Computed values

[r2SCAN+rVV10] orthorhombic ordered BaGe₀.₅Si₀.₅ [Amm2]: unit cell volume = 253.8 Å³, number of atoms in the cell = 8
[LAK] K2NiF4-type Ca₂SiO₄: volume of the conventional unit cell (14 atoms) = 150.2 Å³
[HSE] cubic Au₃TaSe₄ [P4̄3m]: unit cell volume (Z = 1) = 228.9 Å³, volume per atom = 28.61 Å³
[r²SCAN] trigonal NaFe₃Zr₂O₉ [P3̄c1]: cell volume = 345.0 Å³, number of formula units Z = 2